Calculated properties

Within r2SCAN, AgAl5 intermetallic (P-1) is found to have a stiffness matrix element C45 of 0.3 GPa, a stiffness matrix element C46 of -1.0 GPa and a stiffness matrix element C56 of 3.3 GPa.